r2SCAN+U predicts that usovite-type V<sub>2</sub>MnCaBa<sub>2</sub>F<sub>14</sub> has a 2p orbital population per F atom (occupied states) of 5.7 and a centroid of the occupied F 2p PDOS (E<sub>VBM</sub> = 0) of -4.67 eV.
r2SCAN with HSE06 band edges predicts that the Y<sub>Ca</sub> defect in Ag<sub>2</sub>CaO<sub>4</sub> [I4<sub>1</sub>/a, #88] (reservoirs: phases into which the host would decompose) (remark: further charges may be stable) has a formation energy (E<sub>F</sub> = E<sub>g</sub>/2) of -0.69 eV.
r²SCAN gives NiFe<sub>3</sub>B<sub>2</sub> [Fmm2, #42] a 3d orbital population per Fe atom (occupied states) of 6.7, a mean energy of the filled iron 3d states measured from the Fermi level of -2.99 eV, a 3d orbital population per Ni atom (occupied states) of 8.7, a mean energy of the filled nickel 3d states measured from the Fermi level of -2.78 eV, a 2p orbital population per B atom (occupied states) of 2.8 and a mean energy of the filled boron 2p states measured from the Fermi level of -5.22 eV.
r2SCAN with HSE06 band edges predicts that Br on Te's site in OsTe2 [Pnnm] has an emission bandwidth at 300 K for hole capture by a center of charge 0 of 0.22 eV.
r2SCAN + SOC predicts that free carriers (electrons) in LaSi<sub>3</sub>N<sub>5</sub> [P2<sub>1</sub>2<sub>1</sub>2<sub>1</sub>, #19] has a S (300 K, doping 1e+18 cm⁻³) of -673 uV/K, a S (300 K, doping 1e+19 cm⁻³) of -475 uV/K, a S (300 K, doping 1e+20 cm⁻³) of -280 uV/K and a S (300 K, doping 1e+21 cm⁻³) of -109 uV/K.
r2SCAN+U shifted to the HSE06 gap predicts that SnMnCs<sub>2</sub>O<sub>4</sub> [I-4, #82] has a calculated onset energy in excess of the band gap E<sub>g</sub> of 0.16 eV, a direct absorption onset at α = 10 μm⁻¹ of 4.01 eV, a direct contribution to the absorption coefficient at 589 nm of 0.00 per μm and a limiting efficiency of a 0.5-micrometre-thick solar cell based on the direct absorption spectrum of 7.4 %.
PBEsol predicts that the Te<sub>P</sub> defect (4-fold site) in Cu<sub>2</sub>BaP<sub>2</sub> [Cmme, #67] (1 of 12 replaced) (remark: doubtful: it relaxed to a cell whose proportions differ from the given one's by over 8%) has a substitution energy of 0.5 eV.
r²SCAN predicts that CuFr<sub>2</sub>F<sub>6</sub> [I4/mmm, #139] has an on-site magnetic moment m_Cu of 0.52 μB.
r2SCAN+U predicts that TiIn<sub>2</sub>LiCl<sub>6</sub> [P-1, #2] has a splitting between the top valence band and the next same-spin band of 0.53 eV.
PBEsol gives HgCs<sub>2</sub>F<sub>5</sub> [P4/mmm, #123] a B<sub>0</sub> of 17 GPa.
r²SCAN predicts that silver indium tungsten oxide [P2/c, #13] (temperature: 300 K) has a frequency at 50% cumulative lattice thermal conductivity for 100 nm grains of 63 1/cm and a frequency at 90% cumulative lattice thermal conductivity for 100 nm grains of 310 1/cm.
r²SCAN predicts that C49-titanium disilicide (remark: without LO-TO splitting) has a highest Γ-point phonon frequency of 474 1/cm.
r²SCAN gives O<sub>As</sub>–Te<sub>As</sub> in zincblende gallium(III) arsenide (remark: the host may rearrange around O_As–Te_As(0)) a metastable donor level (+/0) above E<sub>v</sub> of -0.06 eV.
r²SCAN predicts that a random alloy of Sc0.733Zr0.267N [Fm-3m] has a cell volume per atom of 12 Å3/atom.
r²SCAN predicts that HfFeMnN<sub>3</sub> [Cm, #8] has a cell volume per atom of 12 Å3/atom.
r2SCAN+rVV10 predicts that CdNaCsS<sub>2</sub> [I-4m2, #119] has an electron mass m* in the basal (ab) plane of 0.28 mₑ and a conduction-band effective mass along c of 0.32 mₑ.
r2SCAN with independent particles and HSE06's gap, where absorption reaches 1 per μm gives disodium trititanate [P2<sub>1</sub>/m, #11] (using the r²SCAN-relaxed structure) a calculated E<sub>g</sub> (optical) of 4.85 eV. In the lab, Na2Ti3O7 (P21/m) shows an optical gap of 3.7 eV (pristine, undoped, UV-vis diffuse reflectance).
r2SCAN+D3(BJ) predicts that the V<sub>Pt</sub><sup>0</sup> defect (next to 3 Se and 3 Te) in Pt<sub>2</sub>Hf<sub>2</sub>Se<sub>5</sub>Te<sub>3</sub> [Pm, #6] (24-atom supercell, elemental reference states) has a defect formation energy of 2.4 eV.
r²SCAN predicts that Zn<sub>4</sub>Mg<sub>4</sub>La<sub>3</sub> [Immm, #71] has a density of 4.85 g/cc.
r2SCAN+rVV10 gives GaLaSe<sub>3</sub> [C2/m, #12] a V<sub>zz</sub> at the La nucleus of 7.69 ×10²¹ V/m², a quadrupole asymmetry parameter for lanthanum of 0.33, a magnitude of the La quadrupole coupling constant of 38.3 MHz, a highest-frequency La NQR line of 8.12 MHz, a V<sub>zz</sub> at the Ga nucleus of 4.89 ×10²¹ V/m² and a quadrupole asymmetry parameter for gallium of 0.84.
r2SCAN+rVV10 predicts that PaPb<sub>2</sub>Br<sub>8</sub> [C2/m, #12] has a spin splitting between the valence band edges of 1.96 eV and an energy of the other spin channel's band edge above the conduction band minimum of 0.21 eV.
r²SCAN predicts that NiTi2Te4 [C2/m] has a mean Bader atomic volume of nickel of 12.9 Å³, a mean Bader atomic volume of titanium of 11.3 Å³ and a mean Bader atomic volume of tellurium of 32.0 Å³.
PET-OMAD-S (machine-learned potential) gives SnGaAg<sub>2</sub>Sr [Imm2, #44] a polycrystalline shear modulus in the Voigt-Reuss-Hill approximation of 23.58 GPa, a Young's modulus (Voigt–Reuss–Hill average) of 62.23 GPa, a Hill-averaged Poisson ratio of 0.319, a longitudinal sound speed in the polycrystalline material of 3.512 km/s, a S-wave velocity of the polycrystalline material of 1.810 km/s and a Θ<sub>D</sub> (elastic) of 213.1 K.
HSE06 + SOC predicts that Hg2ZnS3 [P3m1] has an intrinsic a-axis thermopower at 600 K of -516 uV/K, an intrinsic a-axis thermopower at 900 K of -337 uV/K, an intrinsic c-axis thermopower at 600 K of -765 uV/K and an intrinsic c-axis thermopower at 900 K of -525 uV/K.